As2Ca2Cd2PSbSr2 (No. 8) / SevenNet-0+D3(BJ) (machine-learned potential) / volume of the conventional unit cell (20 atoms) 529.0 Å³